Task: estimate the optB88-vdW result for TlCrBF6 in P1 (remark: another spin order may be lower).
Answer: total magnetic moment 4.00 μB per formula unit

Task: estimate the r2SCAN+rVV10 result for Sn4Sb3 in R-3m, rhombohedral.
Answer: total magnetic moment 0.00 μB per formula unit